{"formula": "triclinic C26H22Br2N2O2", "sg": "P-1", "xc": "r2SCAN+rVV10", "distance to the convex hull [meV per atom]": 205, "energy of cohesion [eV per atom]": 5.11, "D_calc [g/cm³]": 1.72}